Simulation summary

BaFe(AsO4)2 (space group C2/m) by r2SCAN+U => arsenic 4p occupation number per atom 1.2, centre of gravity of the occupied As 4p states with respect to the top of the valence band -4.48 eV, oxygen 2p occupation number per atom 5.0, centre of gravity of the occupied O 2p states with respect to the top of the valence band -2.31 eV
FeAlVO5 (space group C2/c) by r2SCAN+U => elastic shear modulus 69 GPa, Young's modulus E 184 GPa
Sc4As3S (space group Cmmm) by r2SCAN => real part of the dielectric function at 633 nm 8.9, ε″(633 nm) 8.7
ThCu2Sn2 (space group P4/nmm) by r2SCAN => imaginary part of the interband dielectric function at 0.5 eV 75, imaginary part of the interband dielectric function at 0.75 eV 47, imaginary part of the interband dielectric function at 1 eV 36, imaginary part of the interband dielectric function at 1.25 eV 34, imaginary part of the interband dielectric function at 1.5 eV 27, imaginary part of the interband dielectric function at 2 eV 23
In4HgTe3 (space group Fmmm) by PBEsol (remark: doubtful) => energy relative to the P2/c ordering 47.20 meV/atom
SnHgSe2, sheet by r2SCAN+rVV10 (remark: doubtful) => E_vac − E_CBM 4.4 eV
In3Al2P5 (space group C2/m), (010) surface, 7.5 Å film by r2SCAN => E_vac − EF 4.9 eV
CaAt2 (space group P-3m1) by HSE06+D3 => cell length a 4.588 Å, unit cell dimension c 7.379 Å, crystallographic density Dx 5.678 g/cm³, average nearest-neighbor distance 3.234 Å, shortest At nearest-neighbour distance 3.234 Å, maximum first-shell bond length around astatine 3.234 Å
TiPtGe (space group P6_3/mmc) by PET-OMAD-S (machine-learned potential) => minimum optical phonon frequency ω_min at the Γ point (imaginary modes negative) 63.35 cm^-1
Li5PS (space group P4/mmm) by PET-OMat-S (machine-learned potential) => minimum optical phonon frequency ω_min at the Γ point (imaginary modes negative) 159.7 cm^-1
Ta3TcS6 (space group P6322) by r2SCAN => crystallographic density Dx 7.99 g/cm³, decomposition energy ΔEd (compound minus competing phases) -12 meV/atom, cohesive energy 5.95 eV per atom, density of states at the Fermi energy 0.05 per eV per atom
ScInS2 (space group R-3m) by MS-PBEl => direction-averaged hole mass mh (harmonic mean) 0.303 m_e
Ca6ZrS8 (space group Fm-3m), holes by r2SCAN with spin–orbit coupling => maximum power factor per unit relaxation time (PF/τ) at 300 K 10 ×10¹⁰ W/(m K² s), maximum power factor per unit relaxation time (PF/τ) at 600 K 27 ×10¹⁰ W/(m K² s), maximum power factor per unit relaxation time (PF/τ) at 900 K 38 ×10¹⁰ W/(m K² s)
SrCF (space group C2/m) by PBEsol => V/N 17 Å³/atom
Nb3Al8(100) surface (space group C2/m), t_film = 9.2 Å by r2SCAN => E_vac − EF 4.0 eV
MgHg4Se2Te3 (space group R3m) by HSE06 => calculated electronic band gap 0.0 eV